DFT results

monoclinic ZrSnPtSe₆ (space group Cm, monoclinic) by r²SCAN+D3(BJ) => cell volume (18 atoms) 436.3 Å³, volume per atom 24.24 Å³
hexagonal Mg₃Ru (space group P6₃/mmc, hexagonal) by MACE-MPA-0 (machine-learned potential) => cell volume (Z = 2) 140.0 Å³
hexagonal Ta₂NbN₃ (space group P-6m2, hexagonal) by PBEsol => cell volume 63.92 Å³, number of atoms in the cell 6
tetragonal Sc₄AsS₄ (space group I4/m, tetragonal) by optB86b-vdW => cell volume 357.2 Å³, number of formula units Z 2
rhombohedral GeSi₇ (space group R3m, rhombohedral) by PET-MAD-S 1.6 (machine-learned potential) => cell volume (hexagonal axes) 490.9 Å³, number of formula units Z 3
cubic Li₃Au (space group Fm-3m, cubic) by RPBE => cell volume 257.4 Å³, number of atoms in the cell 16
double perovskite Cs₂AgGaBr₆ by PET-OMat-S (machine-learned potential) => cell volume (Z = 4) 1325 Å³
cubic PtSi₂ (space group Fm-3m, cubic) by LDA => cell volume 188.7 Å³, number of atoms in the cell 12, volume per atom 15.73 Å³